DFT results

With DFT (r2SCAN), we obtain for Ac2N2Se (C2/c) a DOS effective mass md* of the conduction band of 0.42 mₑ, a 300 K effective density of conduction-band states NC of 6.9e+18 per cm³, an energy separation to the next conduction band of 1.04 eV, an effective hole mass of 0.80 mₑ, a mh* (DOS) of 2.7 mₑ and an effective density of states in the valence band at 300 K of 1.1e+20 per cm³. Calculations on a neutral Cu vacancy in Co3CuAl2 (P4mm) (24-atom cell) with AM05 yield a near-Fermi-level density of states (DOS, window half-width ≈ 0.4 eV) of 0.948 states/eV per atom, a spin polarisation of the electronic states near the Fermi level of -21.34 %, a total magnetic moment per cell of 8.932 Bohr magnetons and a maximum atom-resolved spin moment of 1.334 Bohr magnetons. With r2SCAN+rVV10 with HSE06 band edges, we obtain for Hf on Ac's site in AcCl3 (P63/m) (in the growth that favours it most) (remark: further charges may be stable) a formation energy for EF in the middle of the band gap of 1.19 eV. Calculations on the (11-20) Pd2NiAu surface (R-3m) (4.1 Å film) with hybrid DFT (HSE06) (remark: doubtful: the cells may be in different spin or electronic states, so their differences needn't come from the stated change) yield an E_vac − EF of 4.69 eV. Calculations on K3Ba2UO6 (C2/m) with r2SCAN+U yield a C44 of 16.6 GPa, a C55 of 24.3 GPa, a C66 of 33.2 GPa, a C15 of 3.4 GPa, a C25 of -4.4 GPa and a C35 of -2.5 GPa. Calculations on Y2Ge3 (Immm) with DFT (r2SCAN) yield a C11 of 133 GPa, a C12 of 48.9 GPa, a C13 of 54.5 GPa, a C22 of 123 GPa, a C23 of 40.7 GPa and a C33 of 185 GPa. With DFT (r2SCAN), we obtain for Ca4Si2O7F2 (P21/c) (at 300 K) a lattice contribution to the thermal conductivity of 1.6 W m-1 K-1, a κL (isotopically pure) of 1.6 W m-1 K-1, a phonon thermal conductivity κph in grains of size 100 nm of 1.5 W m-1 K-1, a thermal diffusivity of the lattice of 0.70 mm²/s, an isochoric volumetric heat capacity of 2.27 MJ/(m³ K) and a mode-heat-capacity-weighted average anharmonic linewidth as a percentage of frequency of 5.7. Calculations on LaY2Te3 (Immm) with r2SCAN+rVV10 yield a Te 5p electron count per atom (filled states) of 4.4 and a mean energy of the filled tellurium 5p states measured from the Fermi level of -4.41 eV. Calculations on a neutral Zn vacancy in Y2ZnS4 (Pnma) (Zn-rich) with DFT (r2SCAN) yield a formation energy E_f of 4.29 eV. Calculations on Ti2NbAu (P4/mmm) with DFT (r2SCAN) yield a ⟨V_Bader⟩(Ti) of 11.6 Å^3, a ⟨V_Bader⟩(Nb) of 20.5 Å^3 and a ⟨V_Bader⟩(Au) of 24.3 Å^3. Calculations on conduction electrons in MgPTe3 (C2/m) with r2SCAN+SOC (remark: The undoped crystal's own electrons and holes change the coefficient by 10 μV/K or more up to 10¹⁸ per cm³ at 900 K, and the second set's often at heavier doping and lower temperature too. Those values hang on the gap, and on giving electrons and holes the same relaxation time. r2SCAN usually makes a gap too narrow. HSE06 gives these bands a gap of 1.44 eV) yield a maximum S²σ/τ at 300 K for abs(S) ≥ 100 μV/K of 8.6 ×10¹⁰ W/(m K² s). With hybrid DFT (HSE06), we obtain for Ni3Ag3O4 (R-3m) (remark: doubtful: the cell isn't fully relaxed) a near-Fermi-level density of states (DOS, window half-width ≈ 0.2 eV) of 0.225 states/eV per atom, a spin polarisation of the electronic states near the Fermi level of -100 % and a maximum atom-resolved spin moment of 1.324 Bohr magnetons. Calculations on Ca2AlMoO6 (P21/c) with r2SCAN+U yield a vibrational Helmholtz free energy at 50 K of 69 meV per atom, a vibrational Helmholtz free energy at 100 K of 68 meV per atom, a vibrational Helmholtz free energy at 200 K of 61 meV per atom, a vibrational Helmholtz free energy at 298 K of 46 meV per atom, a vibrational Helmholtz free energy at 600 K of -33 meV per atom and a vibrational Helmholtz free energy at 1000 K of -194 meV per atom. Calculations on Au2CuAl (C2/m) with DFT (r2SCAN) yield a density of states at the Fermi level with spin-orbit coupling of 0.26 per eV per atom. With DFT (r2SCAN), we obtain for Mg3Hf5 (Pmm2) an ε2^inter(3 eV) of 13 and an ε2^inter(5 eV) of 5.9. With DFT (r2SCAN), we obtain for BaCaAg (I4mm) a cohesive energy of 2.49 eV per atom and a ρ of 4.30 g/cm^3.